| crystal | symmetry | case | theory | surface energy [J/m2] |
|---|---|---|---|---|
| MnFe4Ga | P3m1 | (10-14) surface | r2SCAN meta-GGA | 2.13 |
| KAsF6 | R-3m, no. 166 | (11-20) surface plane, thickness t = 15.0 Å | r2SCAN meta-GGA | 0.12 |
| Rb2S5 | P2_12_12_1, no. 19 | (001) surface plane, S-terminated, with RbS beneath | r²SCAN+rVV10 | 0.21 |
| CaAs2P | P-1, no. 2 | (100) surface plane | r²SCAN+rVV10 | 0.58 |
| Hf2Si | I4/mcm, no. 140 | (100) surface plane, Hf-terminated, with Si beneath | r2SCAN meta-GGA | 2.78 |
| K2LiInF6 | Fm-3m | (210) surface | r2SCAN meta-GGA | 0.50 |
| BaAg2CuV2O8 | P-1 | (010) surface, ending in O over O, Ag and AgVO | r2SCAN meta-GGA | 0.47 |
| BaIn2As2 | P2/m | (10-1) surface, ending in half a plane of Ba over Ba | r²SCAN+rVV10 | 0.88 |
| IrZr3 | I-42m, no. 121 | (100) surface plane | r2SCAN meta-GGA | 1.84 |